orthorhombic LiGaH$_{4}$ (space group C222$_{1}$, #20) was studied in DFT-HSE06, where its calculated band gap equals 6.49 eV.